{"formula": "monoclinic Sr₃B₂S₆", "sg": "C2/c", "case": "silicon on the boron site (Si_B), defect formation energy minimized over growth conditions", "xc": "r2SCAN with HSE06 band edges", "defect formation energy at mid-gap [eV]": 1.74}
{"formula": "indium arsenide (InAs)", "case": "lithium on the indium site (Li_In), defect formation energy minimized over growth conditions", "xc": "r2SCAN+rVV10 with HSE06 band edges", "remark": "further charges may be stable", "defect formation energy at mid-gap [eV]": 1.70}
{"formula": "orthorhombic HgZn₂S₃", "sg": "Fdd2", "case": "antisite sulfur on the zinc sublattice (S_Zn), under growth conditions most conducive to the defect, on the 8a site at (0, 0, 1.0)", "xc": "r2SCAN with HSE06 band edges", "defect formation energy at mid-gap [eV]": 2.02}
{"formula": "Al4SnSe7", "sg": "Pc", "case": "Se on Al's site, site 2a at 0 0.06 0, in the growth that favours it most", "xc": "r2SCAN+rVV10 with HSE06 band edges", "defect formation energy at mid-gap [eV]": 1.97}
{"formula": "SrLa2O4", "sg": "Fd-3m", "case": "Mg on La's site, in the growth that favours it most", "xc": "r2SCAN with HSE06 band edges", "remark": "further charges may be stable", "defect formation energy at mid-gap [eV]": 1.08}
{"formula": "monoclinic Lu₂O₂(O₂)", "sg": "C2/m", "case": "fluorine on the oxygen site (F_O), 4i, frac. coords. 0.15 0 0.85, atomic μ fixed by the host's decomposition phases", "xc": "r2SCAN with HSE06 band edges", "defect formation energy at mid-gap [eV]": 0.24}
{"formula": "tetragonal Cd₃BeTe₄", "sg": "I4̄2m", "case": "lithium on the cadmium site (Li_Cd), under growth conditions most conducive to the defect, on the 2a site at (0, 0, 0)", "xc": "r2SCAN+rVV10 with HSE06 band edges", "defect formation energy at mid-gap [eV]": -0.11}
{"formula": "Ag4P2S7", "sg": "C2/c", "case": "Li on Ag's site, site 8f at 0.24 0.21 0.66, in the growth that favours it most", "xc": "r2SCAN with HSE06 band edges", "defect formation energy at mid-gap [eV]": 0.07}
{"formula": "rhombohedral Sr₆CaZr(BO₃)₆", "sg": "R3̄", "case": "oxygen vacancy (V_O), 18f (0.01, 0.26, 0.19), growth conditions giving the lowest defect formation energy", "xc": "r2SCAN with HSE06 band edges", "defect formation energy at mid-gap [eV]": 0.59}
{"formula": "rhombohedral dysprosium oxyfluoride", "case": "sulfur on the fluorine site (S_F), defect formation energy minimized over growth conditions", "xc": "r2SCAN with HSE06 band edges", "remark": "further charges may be stable", "defect formation energy at mid-gap [eV]": 2.75}
{"formula": "orthorhombic Sr₃In₂P₄", "sg": "Pnnm", "case": "magnesium on the indium site (Mg_In), defect formation energy minimized over growth conditions", "xc": "r2SCAN+rVV10 with HSE06 band edges", "remark": "further charges may be stable", "defect formation energy at mid-gap [eV]": 0.45}
{"formula": "rhombohedral ZnAlAsSe", "sg": "R3m", "case": "antisite arsenic on the selenium sublattice (As_Se), defect formation energy minimized over growth conditions", "xc": "r2SCAN with HSE06 band edges", "defect formation energy at mid-gap [eV]": 0.00}